Computed values

compound & symmetry & case & method & remark & result \\
\hline
FFrI$_{2}$ & P4/mmm, no. 123 & - & r2SCAN+rVV10 & - & n(I 5p) per atom summed over filled states 5.0; band center ε_5p − E$_{VBM}$ of occupied I states -1.81 eV; n(F 2p) per atom summed over filled states 5.7; band center ε_2p − E$_{VBM}$ of occupied F states -2.99 eV \\
NiSi$_{2}$Y & Amm2, no. 38 & - & r2SCAN meta-GGA & - & min. optical phonon freq. at Γ (imag. as negative) 18.51 cm-1 \\
CePaRb$_{2}$S$_{4}$ & P2/m, no. 10 & - & r2SCAN+rVV10 & - & theoretical band gap with SOC 0.00 eV \\
Ca$_{6}$Ga$_{2}$Sb & Immm, no. 71 & - & r2SCAN meta-GGA & - & number of electrons per f.u. not assigned to any atom 0.49 \\
HfP$_{3}$Y$_{2}$ & P$\bar{3}$m1, no. 164 & - & HSE06 hybrid DFT & - & theoretical electronic band gap 0.0 eV \\
Cu$_{2}$Nb$_{8}$O$_{21}$ & C2/m, no. 12 & - & r2SCAN meta-GGA & - & n(Cu 3d) per atom summed over filled states 9.7; band center ε_3d − E$_{VBM}$ of occupied Cu states -0.75 eV; n(Nb 4d) per atom summed over filled states 2.5; band center ε_4d − E$_{VBM}$ of occupied Nb states -5.93 eV; n(O 2p) per atom summed over filled states 4.8; band center ε_2p − E$_{VBM}$ of occupied O states -4.73 eV \\
La4InAl3 & R-3m & - & r2SCAN meta-GGA & metallic, and in good metals electrons carry most of the heat & bulk-to-shear modulus ratio 1.79; longitudinal wave velocity 4.06 km s⁻¹; speed of sound (transverse waves) 2.30 km s⁻¹; Debye-averaged speed of sound 2.56 km s⁻¹; Debye characteristic temperature 249 K; minimum phonon thermal conductivity 0.52 W/mK \\
AsGaIn$_{2}$PSb & Cm, no. 8 & sheared by +2.25% between the [100] and [010] axes & r2SCAN meta-GGA & - & min. optical phonon freq. at Γ (imag. as negative) 50.10 cm-1 \\